D03 Co₃Fe, Sn at infinite dilution by r²SCAN (remark: it replaces Co; with a chemical potential of 0.0 eV for the replaced atom) → solution energy relative to the elemental solute 0.68 eV
hP12-WB2 in P63/mmc, dilute Si solute by r²SCAN (remark: it replaces B; with a chemical potential of -0.25 eV for the replaced atom) → solution energy relative to the elemental solute 1.51 eV
perovskite IrSrO₃ in Pnma, #62, Pt at infinite dilution by r²SCAN (remark: it replaces Ir; with a chemical potential of 0.0 eV for the replaced atom) → solution energy relative to the elemental solute 0.65 eV
Ga₃Hf₂ in Fdd2, #43, Si at infinite dilution by r²SCAN (remark: it replaces Ga; with a chemical potential of -0.39 eV for the replaced atom) → solution energy relative to the elemental solute -0.60 eV
α-Zr in P63/mmc, dilute Mn solute by r²SCAN (remark: it replaces Zr) → solution energy relative to the elemental solute 0.21 eV, enthalpy of solution at saturation 0.47 eV, ΔV on adding the solute -7.9 Å³ per solute atom, magnetic moment m of the solute 4.2 Bohr magnetons
TaRhGe in Pnma, dilute B solute on Ge's site by r²SCAN (remark: with a chemical potential of -0.69 eV for the replaced atom) → solution energy relative to the elemental solute -0.44 eV
FeB-type TiSi in Pnma, dilute Ge solute by r²SCAN (remark: it replaces Si; with a chemical potential of -0.59 eV for the replaced atom) → solution energy relative to the elemental solute -0.19 eV
W₃Ti in Fm3̄m, #225, Mn at infinite dilution by r²SCAN (remark: it replaces W; with a chemical potential of -0.11 eV for the replaced atom) → solution energy relative to the elemental solute 0.10 eV
Pd in Fm3̄m, #225, Nb at infinite dilution by r²SCAN (remark: it replaces Pd) → solution energy relative to the elemental solute -2.56 eV, enthalpy of solution at saturation 0.13 eV, ΔV on adding the solute 0.6 Å³ per solute atom, magnetic moment m of the solute -0.1 Bohr magnetons
Ti3P-type Nb3Si in P42/n, dilute Sb solute by r²SCAN (remark: it replaces Si; with a chemical potential of -1.97 eV for the replaced atom) → solution energy relative to the elemental solute -0.44 eV
L12 PtNi₃, Rh at infinite dilution by r²SCAN (remark: it replaces Pt; with a chemical potential of -0.36 eV for the replaced atom) → solution energy relative to the elemental solute -0.03 eV
hexagonal Pd₂Si, As at infinite dilution by r²SCAN (remark: it replaces Si; with a chemical potential of -1.28 eV for the replaced atom) → solution energy relative to the elemental solute -0.63 eV
AlHf₂Si₂ in Immm, #71, Rh at infinite dilution by r²SCAN (remark: it replaces Al; with a chemical potential of -0.01 eV for the replaced atom) → solution energy relative to the elemental solute -2.45 eV
PdIrB in Fdd2, #43, Si at infinite dilution by r²SCAN (remark: it replaces B; with a chemical potential of -0.81 eV for the replaced atom) → solution energy relative to the elemental solute -1.16 eV
RuSrO₃ in R3̄c, #167, Ni at infinite dilution by r²SCAN (remark: it replaces Ru; with a chemical potential of -1.2 eV for the replaced atom) → solution energy relative to the elemental solute -1.78 eV
χ-Co₃W, Sn at infinite dilution by r²SCAN (remark: it replaces W; with a chemical potential of 0.0 eV for the replaced atom) → solution energy relative to the elemental solute 1.05 eV